Computed values

r2SCAN meta-GGA predicts that Pd5Zn2As [Pbam] has a quadrupole coupling size (As) of 59.2 MHz and a highest NQR line (As) of 30.2 MHz. r2SCAN meta-GGA gives NiCoZr2 [P-1, #2] a quadrupole coupling size (Ni) of 13.6 MHz and a highest NQR line (Ni) of 6.95 MHz. r2SCAN meta-GGA predicts that AlCuTeSe [Cc, #9] has a quadrupole coupling size (Al) of 0.692 MHz, a highest NQR line (Al) of 0.204 MHz, a field gradient Vzz (Te) of -19.6 ×10²¹ V/m², a field gradient's asymmetry (Te) of 0.68, a field gradient Vzz (Se) of -10.1 ×10²¹ V/m² and a field gradient's asymmetry (Se) of 0.98. r2SCAN+U gives NpInLiCl6 [P-31c, #163] a quadrupole coupling size (In) of 28.0 MHz, a highest NQR line (In) of 4.66 MHz, a field gradient Vzz (Cl) of 4.75 ×10²¹ V/m², a field gradient's asymmetry (Cl) of 0.83, a quadrupole coupling size (Cl) of 9.39 MHz and a highest NQR line (Cl) of 5.20 MHz. r2SCAN meta-GGA predicts that In4KS5Cl [P2_1/m, #11] has a quadrupole coupling size (Cl) of 11.8 MHz and a highest NQR line (Cl) of 6.09 MHz. r2SCAN meta-GGA gives CoZrSc2 [Imm2, #44] a quadrupole coupling size (Co) of 37.8 MHz and a highest NQR line (Co) of 8.05 MHz. r2SCAN meta-GGA gives Zn2Pt9Mo [P4/mmm, #123] a quadrupole coupling size (Zn) of 1.30 MHz and a highest NQR line (Zn) of 0.390 MHz. r2SCAN meta-GGA predicts that Ga2MnTi8 [Immm, #71] has a quadrupole coupling size (Ga) of 9.87 MHz and a highest NQR line (Ga) of 5.46 MHz. r2SCAN+rVV10 gives Sc2BaSe4 [Cmcm, #63] a quadrupole coupling size (Sc) of 15.4 MHz and a highest NQR line (Sc) of 3.26 MHz. r2SCAN meta-GGA predicts that Ga5PtPdSr [Imm2, #44] has a quadrupole coupling size (Pd) of 23.7 MHz and a highest NQR line (Pd) of 6.32 MHz. r2SCAN meta-GGA predicts that GaZn3La [I4mm, #107] has a quadrupole coupling size (Ga) of 11.6 MHz and a highest NQR line (Ga) of 5.78 MHz. r2SCAN+rVV10 gives C3H9Li2NO7S [P-1, #2] a quadrupole coupling size (S) of 2.88 MHz and a highest NQR line (S) of 1.48 MHz.